Ni substituting for Ti at the C49-TiSi2(131)/Si(111) interface, 1.3 x 10^14 cm^-2
functional: r2SCAN
remark: another sort of site lies lower; a nearly equal site gives another shift; an idealized interface; this method failed its lab check
segregation energy from bulk C49-TiSi2: -1.31 eV
Δφ_Bn, doped minus clean interface: 0.00 eV

CoSi2(111)/Si(111) interface (type B) with Zr substituted for Co, 1.95 x 10^14 cm^-2
functional: HSE06
remark: another sort of site lies lower; the contact is strongly strained; a lone dopant may differ; an idealized interface; the same calculation in r2SCAN failed its lab check
interfacial segregation energy relative to bulk CoSi2: 0.81 eV